Computed values

Within PBEsol, tetragonal intermetallic WCu5Al4 (#123) is found to have a unit-cell volume of 128.8 Å³ and a number of atoms in the cell of 10.